Simulation summary

[PET-OMat-S (machine-learned potential)] ScN in #225: volume of the unit cell = 92.23 Å³, number of atoms in the cell = 8
[r2SCAN] TiNiSi3 in Cmmm: conventional cell volume = 282.7 Å³, number of atoms in the cell = 20